Simulation summary

CmIr2P2 [P4/nmm] | r2SCAN | total magnetization: 0.00 μB per formula unit